DFT results

We ran r²SCAN on SnAl2Pt7 (I4/mmm) and found that its calculated band gap with spin-orbit coupling is 0.00 eV.

When TaRbSCl4 (C2) (+1% (010) biaxial strain) is calculated with GGA-PBEsol, the volume is 28.0 Å³/atom.